Simulation summary

HISS gives MoMnGaC in P-3m1 an average DOS within approximately ±0.2 eV of the Fermi level of 0.247 states/eV per atom, a spin polarisation of the electronic states near the Fermi level of -12.59 % and a maximum site-projected spin moment of 3.646 μB.